r2SCAN+rVV10 gives C34H22N6O14Zn4 (P-1) a compression modulus of 39 GPa.